According to DFT-r2SCAN, Y2GeMoO8 [I-4] has a distance to the next valence band of 0.00 eV.
At the r²SCAN+rVV10 level, NaPb2ScCl8 [P2/m] shows a distance to the next valence band of 0.09 eV.